Computed values

According to r2SCAN+U+rVV10, monoclinic Cl3 Cr1 Cs1 in C2/c has a stiffness coefficient c44 of 4.1 GPa, a stiffness coefficient c55 of 7.2 GPa, a stiffness coefficient c66 of 12.5 GPa, a stiffness coefficient c15 of 0.4 GPa, a stiffness coefficient c25 of -0.4 GPa and a stiffness coefficient c35 of -4.0 GPa.
According to r2SCAN, hexagonal C2 Ge1 S1 V4 in P6̄m2 has a stiffness coefficient c11 of 326 GPa, a stiffness coefficient c12 of 111 GPa, a stiffness coefficient c13 of 155 GPa, a stiffness coefficient c33 of 298 GPa and a stiffness coefficient c44 of 153 GPa.
According to r2SCAN, NiAs-type IrSn has a stiffness coefficient c11 of 215 GPa, a stiffness coefficient c12 of 148 GPa, a stiffness coefficient c13 of 132 GPa, a stiffness coefficient c33 of 316 GPa and a stiffness coefficient c44 of 107 GPa.
According to r2SCAN, orthorhombic Co2 Ni1 Pt3 in Cmmm has a stiffness coefficient c11 of 327 GPa, a stiffness coefficient c12 of 204 GPa, a stiffness coefficient c13 of 170 GPa, a stiffness coefficient c22 of 326 GPa, a stiffness coefficient c23 of 170 GPa and a stiffness coefficient c33 of 312 GPa.
At the r2SCAN level, triclinic Br1 Mo1 O4 Pr1 in P1̄ shows a stiffness coefficient c44 of 7.8 GPa, a stiffness coefficient c55 of 25.1 GPa, a stiffness coefficient c66 of 10.2 GPa, a stiffness coefficient c14 of 4.7 GPa, a stiffness coefficient c15 of 4.1 GPa and a stiffness coefficient c16 of -7.7 GPa.
According to r2SCAN+U, monoclinic Cu1 F8 Mn1 Na2 in C2/m has a stiffness coefficient c44 of 43.1 GPa, a stiffness coefficient c55 of 3.4 GPa, a stiffness coefficient c66 of 4.5 GPa, a stiffness coefficient c15 of 2.7 GPa, a stiffness coefficient c25 of 0.5 GPa and a stiffness coefficient c35 of 4.5 GPa.
According to r2SCAN, orthorhombic Ag2 Au3 In1 in Cmmm has a stiffness coefficient c44 of 32.6 GPa, a stiffness coefficient c55 of 37.1 GPa and a stiffness coefficient c66 of 8.7 GPa.
According to r2SCAN, monoclinic O11 Sr4 Zr4 in Pm has a stiffness coefficient c46 of -0.3 GPa.
According to r2SCAN+rVV10, monoclinic Bi1 H1 O6 Se2 in Cc has a stiffness coefficient c44 of 11.3 GPa, a stiffness coefficient c55 of 30.9 GPa, a stiffness coefficient c66 of 13.1 GPa, a stiffness coefficient c15 of 12.4 GPa, a stiffness coefficient c25 of -1.2 GPa and a stiffness coefficient c35 of 10.5 GPa.
According to r2SCAN+rVV10, C16H12CoN8 in P-1 has a stiffness coefficient c24 of 17.3 GPa, a stiffness coefficient c25 of 8.6 GPa, a stiffness coefficient c26 of 19.3 GPa, a stiffness coefficient c34 of 9.8 GPa, a stiffness coefficient c35 of 8.5 GPa and a stiffness coefficient c36 of 8.7 GPa.
According to r2SCAN+rVV10, CuVO(SeO3)2 in P21/c has a stiffness coefficient c11 of 48.0 GPa, a stiffness coefficient c12 of 8.1 GPa, a stiffness coefficient c13 of 15.7 GPa, a stiffness coefficient c22 of 130 GPa, a stiffness coefficient c23 of 49.8 GPa and a stiffness coefficient c33 of 102 GPa.
At the r2SCAN level, monoclinic Ag1 Cu7 in C2/m shows a stiffness coefficient c11 of 245 GPa, a stiffness coefficient c12 of 115 GPa, a stiffness coefficient c13 of 96.7 GPa, a stiffness coefficient c22 of 237 GPa, a stiffness coefficient c23 of 102 GPa and a stiffness coefficient c33 of 258 GPa.
According to r2SCAN, ScMn6Ge6 in P6/mmm has a stiffness coefficient c11 of 279 GPa, a stiffness coefficient c12 of 66.5 GPa, a stiffness coefficient c13 of 62.5 GPa, a stiffness coefficient c33 of 315 GPa and a stiffness coefficient c44 of 87.1 GPa.
At the r2SCAN+rVV10 level, triclinic C₁₂H₂₂Er₂O₂₃ in P1 shows a stiffness coefficient c11 of 83.9 GPa, a stiffness coefficient c12 of 33.6 GPa, a stiffness coefficient c13 of 22.7 GPa, a stiffness coefficient c22 of 66.4 GPa, a stiffness coefficient c23 of 26.3 GPa and a stiffness coefficient c33 of 59.8 GPa.
According to r2SCAN, trigonal ordered Ba₀.₅Sr₀.₅ZnGe in P3̄m1 has a stiffness coefficient c11 of 114 GPa, a stiffness coefficient c12 of 19.8 GPa, a stiffness coefficient c13 of 26.5 GPa, a stiffness coefficient c33 of 71.4 GPa, a stiffness coefficient c44 of 33.8 GPa and a stiffness coefficient c14 of 3.3 GPa.
At the r2SCAN+rVV10 level, Zr3GeTe3 in I4132 shows a stiffness coefficient c11 of 166 GPa, a stiffness coefficient c12 of 20.2 GPa and a stiffness coefficient c44 of 33.9 GPa.
According to r2SCAN, hexagonal Al1 Au1 N2 Zr4 in P6̄m2 has a stiffness coefficient c11 of 274 GPa, a stiffness coefficient c12 of 95.2 GPa, a stiffness coefficient c13 of 104 GPa, a stiffness coefficient c33 of 286 GPa and a stiffness coefficient c44 of 79.2 GPa.
According to r2SCAN+rVV10, monoclinic Sb1 Se4 Ta1 in C2/m has a stiffness coefficient c46 of -14.0 GPa.
At the r2SCAN level, NiGe2 in Cmce shows a stiffness coefficient c44 of 56.2 GPa, a stiffness coefficient c55 of 33.0 GPa and a stiffness coefficient c66 of 31.1 GPa.
At the r2SCAN level, cubic Hf1 S2 in Fd3̄m shows a stiffness coefficient c11 of 79.4 GPa, a stiffness coefficient c12 of 32.2 GPa and a stiffness coefficient c44 of 41.7 GPa.
According to r2SCAN, monoclinic O9 Rh1 Se3 in Cc has a stiffness coefficient c46 of 5.0 GPa.
At the r2SCAN level, Mg2VO3(PO4) in Cm shows a stiffness coefficient c44 of 82.3 GPa, a stiffness coefficient c55 of 57.3 GPa, a stiffness coefficient c66 of 46.4 GPa, a stiffness coefficient c15 of 18.3 GPa, a stiffness coefficient c25 of 12.6 GPa and a stiffness coefficient c35 of 4.5 GPa.
According to r2SCAN, monoclinic Ca3 Ga1 In3 in C2/m has a stiffness coefficient c11 of 78.9 GPa, a stiffness coefficient c12 of 26.0 GPa, a stiffness coefficient c13 of 19.4 GPa, a stiffness coefficient c22 of 52.5 GPa, a stiffness coefficient c23 of 37.8 GPa and a stiffness coefficient c33 of 68.2 GPa.
At the r2SCAN+rVV10 level, monoclinic Ca2 Sn3 Sr1 Te6 in C2/m shows a stiffness coefficient c44 of 47.7 GPa, a stiffness coefficient c55 of 20.7 GPa, a stiffness coefficient c66 of 17.0 GPa, a stiffness coefficient c15 of 13.1 GPa, a stiffness coefficient c25 of -8.4 GPa and a stiffness coefficient c35 of -8.0 GPa.
According to r2SCAN, orthorhombic ordered W₀.₇₅Mo₀.₂₅ in Cmcm has a stiffness coefficient c11 of 542 GPa, a stiffness coefficient c12 of 193 GPa, a stiffness coefficient c13 of 193 GPa, a stiffness coefficient c22 of 507 GPa, a stiffness coefficient c23 of 226 GPa and a stiffness coefficient c33 of 507 GPa.
At the r2SCAN level, monoclinic B5 La2 Ru3 in C2 shows a stiffness coefficient c44 of 97.0 GPa, a stiffness coefficient c55 of 41.0 GPa, a stiffness coefficient c66 of 51.8 GPa, a stiffness coefficient c15 of -9.2 GPa, a stiffness coefficient c25 of 2.4 GPa and a stiffness coefficient c35 of -21.7 GPa.
At the r2SCAN level, tetragonal Ca2 Pt3 Si4 Zn1 in P4̄m2 shows a stiffness coefficient c11 of 188 GPa, a stiffness coefficient c12 of 68.2 GPa, a stiffness coefficient c13 of 108 GPa, a stiffness coefficient c33 of 202 GPa, a stiffness coefficient c44 of 51.4 GPa and a stiffness coefficient c66 of 27.5 GPa.
According to r2SCAN, triclinic Ba1 Bi1 Ca1 La1 O6 in P1̄ has a stiffness coefficient c24 of -9.4 GPa, a stiffness coefficient c25 of -4.1 GPa, a stiffness coefficient c26 of 4.7 GPa, a stiffness coefficient c34 of -9.7 GPa, a stiffness coefficient c35 of 0.1 GPa and a stiffness coefficient c36 of 9.9 GPa.
At the r2SCAN+U level, triclinic Co1 O7 P2 in P1̄ shows a stiffness coefficient c44 of 29.2 GPa, a stiffness coefficient c55 of 25.3 GPa, a stiffness coefficient c66 of 29.7 GPa, a stiffness coefficient c14 of -1.3 GPa, a stiffness coefficient c15 of -6.2 GPa and a stiffness coefficient c16 of 18.6 GPa.
At the r2SCAN level, trigonal O1 Sc6 Sn2 in P3̄m1 shows a stiffness coefficient c11 of 157 GPa, a stiffness coefficient c12 of 58.3 GPa, a stiffness coefficient c13 of 42.6 GPa, a stiffness coefficient c33 of 164 GPa, a stiffness coefficient c44 of 43.7 GPa and a stiffness coefficient c14 of -2.7 GPa.
At the r2SCAN+rVV10 level, Cs3BAs2 in C2/c shows a stiffness coefficient c11 of 26.2 GPa, a stiffness coefficient c12 of 12.1 GPa, a stiffness coefficient c13 of 11.4 GPa, a stiffness coefficient c22 of 22.5 GPa, a stiffness coefficient c23 of 11.8 GPa and a stiffness coefficient c33 of 27.9 GPa.
At the r2SCAN level, monoclinic O6 Rh1 Sr2 Y1 in P2₁/c shows a stiffness coefficient c46 of 2.8 GPa.